Computed values

According to RPA+ on r2SCAN's orbitals, B migration by the interstitial mechanism in ZnTe (zinc-blende, charge -1) (remark: this method missed its lab check) has a migration barrier (in all three dimensions) of 0.76 eV.
At the r²SCAN level, Ba8SrB6N12 in Pm-3m shows a bulk modulus of 68 GPa.
According to r²SCAN, Rb$_2$KHoF$_6$ in P2$_1$/c has a distance to the next valence band of 0.00 eV.
According to r2SCAN+rVV10, γ-Zr(H$_2$PO$_4$)(PO$_4$)·2H$_2$O has an electron mass within layers of 3.6 m_e, an electron density of states mass of 9.5 m_e, an effective density of conduction states at 300 K of 7.4e+20 per cm³, a distance to the next conduction band of 0.00 eV, a hole mass of 6.9 m_e and a hole mass within layers of 4.6 m_e.